Calculated properties

r²SCAN gives Co8Mg3Y (space group R3m) a Fermi-level DOS projected onto Y 4d orbitals (per eV per Y atom) of 0.39 and a Fermi-level DOS projected onto Co 3d orbitals (per eV per Co atom) of 0.94.